DFT results

Sc2Mg (Cmcm) by r²SCAN => K_0 51 GPa
Ba₂FeScO₆ (No. 225) by r²SCAN+U => K_0 150 GPa
Mn₄GeS₈ (No. 166) by r²SCAN => K_0 47 GPa
Zr₃Cu₄P₂ (No. 189) by r²SCAN => K_0 159 GPa